1. Sr9Cr5O18 [Cmc2_1, #36]: r2SCAN+U enthalpy of formation -2.81 eV per atom
2. film of Im-3 IrP3 (100) on Pm-3m BaZrO3 (100): r2SCAN+rVV10 with HSE06 band edges valence band offset Ev(IrP3) − Ev(BaZrO3) 3.61 eV, conduction band offset Ec(IrP3) − Ec(BaZrO3) -0.373 eV
3. PdAu2In [P4/mmm]: DFT-r2SCAN K0 144 GPa
4. crystalline Ta3Ru on amorphous ZrO2 with 4.5 O/nm² between them: r2SCAN with HSE06 band edges (remark: a learned potential made the glass; doubtful) p-SBH 3.873 eV
5. normal spinel magnesium orthotitanate [Fd-3m, #227], Ti_Mg defect: r2SCAN with HSE06 band edges (remark: further charges may be stable) emission FWHM at 300 K for hole capture in charge state +1 0.67 eV
6. Y3Bi2S [P-3m1, #164]: r2SCAN+rVV10 principal EFG component Vzz at the Bi site 4.27 ×10²¹ V/m², Bi quadrupolar asymmetry parameter ηQ 0.00, magnitude of e²qQ/h at the Bi site 43.6 MHz, highest-frequency Bi NQR line 7.26 MHz, principal EFG component Vzz at the S site -2.85 ×10²¹ V/m², S quadrupolar asymmetry parameter ηQ 0.00
7. SiBr4 [I-42m]: vdW-DF2 lowest Γ-point phonon frequency excluding acoustic modes (imaginary reported as negative) 37.19 1/cm
8. Sr4GaON3 [Pbca]: DFT-r2SCAN low-frequency dielectric constant 26.5